* Sn6GeO8 (space group F-43m): r2SCAN meta-GGA volume of the conventional unit cell 1166 Å³, number of atoms in the cell 60, volume per atom 19.44 Å³
* Ni9MoSb2 (space group P4/mmm): GGA-PBEsol unit cell volume 145.9 Å³, number of atoms in the cell 12
* Nb5W4 (space group I4/mmm): GGA-PBEsol unit cell volume 298.0 Å³, number of formula units Z 2
* nevskite (BiSe): DFT-LDA unit cell volume 338.5 Å³, number of formula units Z 6
* CuCd2GaS4 (space group I-4): HSE12s volume of the conventional unit cell 352.2 Å³, number of atoms in the cell 16, volume per atom 22.01 Å³
* TiHfN2 (space group P-6m2): r2SCAN meta-GGA volume of the conventional unit cell 42.26 Å³, number of formula units Z 1, volume per atom 10.57 Å³
* Mn2NiF6 (space group R3): r2SCAN+U unit cell volume (hexagonal axes, Z = 3) 364.0 Å³, volume per atom 13.48 Å³
* AgKSe (space group P4/nmm): HSE06 hybrid DFT conventional cell volume (Z = 2) 158.8 Å³, volume per atom 26.47 Å³
* Cs2AgBiCl6 double perovskite (space group Fm-3m): PET-OMat-S+D3(BJ) (machine-learned potential) unit cell volume (Z = 4) 1258 Å³
* Hf2Rb2O5 (space group P4/mmm): DFT-LDA unit cell volume (Z = 1) 139.4 Å³
* Ga6In3AlP10 (space group P1): HSE06 hybrid DFT unit cell volume (20 atoms) 437.5 Å³, volume per atom 21.87 Å³
* Au2Pd3Ba (space group P6/mmm): GGA-PBEsol conventional cell volume (Z = 1) 118.9 Å³